With PET-OMAD-S (machine-learned potential), we obtain for SnZnHgSeS3 in P1 a cell volume of 171.5 Å³ and a number of formula units Z of 1.

Calculations on Pd7Sr2 in R-3m with r2SCAN meta-GGA yield a unit cell volume (hexagonal axes) of 1031 Å³, a number of atoms in the cell of 54 and a volume per atom of 19.09 Å³.

With r2SCAN meta-GGA, we obtain for Co4Ir4NbTi3 in Imm2 a unit cell volume (Z = 2) of 317.1 Å³ and a volume per atom of 13.21 Å³.

Calculations on FrGaO2 in I-42d with r2SCAN meta-GGA yield a cell volume of 296.5 Å³, a number of formula units Z of 4 and a volume per atom of 18.53 Å³.

With PET-OMAD-S (machine-learned potential), we obtain for MoNbTi in P3m1 a unit-cell volume of 48.55 Å³, a number of formula units Z of 1 and a volume per atom of 16.18 Å³.

With DFT (PBEsol), we obtain for GaIrTaLi in F-43m a volume of the conventional unit cell of 226.3 Å³ and a number of atoms in the cell of 16.

With r2SCAN meta-GGA, we obtain for Sn3Pd4Si in Pm a unit cell volume of 147.0 Å³ and a number of formula units Z of 1.

Calculations on Al4InAsPSb3 in Cm with HSE06 hybrid DFT yield a unit cell volume of 537.5 Å³, a number of formula units Z of 2 and a volume per atom of 26.87 Å³.

With HSE06+D3, we obtain for Bi3TeSe2 in P-3m1 a cell volume V of 353.9 Å³ and a number of formula units Z of 2.

With HSE06 hybrid DFT, we obtain for Al2CaSe2S2 in P-4 a volume of the unit cell (Z = 2) of 354.3 Å³ and a volume per atom of 25.31 Å³.

With MACE-MPA-0 (machine-learned potential), we obtain for CuLaSi in P6_3/mmc a unit-cell volume of 130.1 Å³ and a number of atoms in the cell of 6.

Calculations on Ta2GeC in P6_3/mmc with MACE-MPA-0 (machine-learned potential) yield a cell volume of 112.9 Å³ and a number of atoms in the cell of 8.

With DFT (PBEsol), we obtain for NbN in Fm-3m a cell volume V of 84.08 Å³ and a number of formula units Z of 4.

With r2SCAN meta-GGA, we obtain for U2CsO6Cl in Cmmm a unit cell volume of 446.4 Å³ and a number of atoms in the cell of 20.

With r2SCAN meta-GGA, we obtain for AlNi3YB in P6/mmm a volume of the unit cell of 154.4 Å³ and a number of formula units Z of 2.

With HSE06 hybrid DFT, we obtain for SnZrAg6Se8 in Amm2 a cell volume of 883.4 Å³ and a number of atoms in the cell of 32.

With EAM (force field), we obtain for Pb2CuZr in P4/nmm (remark: doubtful: it relaxed to a cell whose proportions differ from the given one's by over 8%) a unit cell volume (Z = 2) of 198.4 Å³ and a volume per atom of 24.80 Å³.

With r2SCAN meta-GGA, we obtain for NbTaC2 in P-6m2 a unit cell volume of 46.20 Å³ and a number of formula units Z of 1.

Calculations on NiCoGeSi in Pmn2_1 with DFT (PBEsol) yield a unit cell volume (Z = 2) of 97.63 Å³.

Calculations on Ti2PbCaO6 in P4mm with MACE-MPA-0 (machine-learned potential) yield a conventional cell volume of 137.0 Å³ and a number of formula units Z of 1.

Calculations on CrNbSi4 in C2/m with r2SCAN meta-GGA yield a volume of the conventional unit cell of 158.2 Å³ and a number of formula units Z of 2.

With HSE06+D3, we obtain for N2H10ThW6S16Cl12 in P-1 a volume of the conventional unit cell (47 atoms) of 907.1 Å³ and a volume per atom of 19.30 Å³.

With HSE06 hybrid DFT, we obtain for delafossite GaCuO2 a unit-cell volume (hexagonal axes, 12 atoms) of 131.8 Å³.

With DFT (PBEsol), we obtain for inverse perovskite PbBa3O a cell volume of 162.1 Å³ and a number of formula units Z of 1.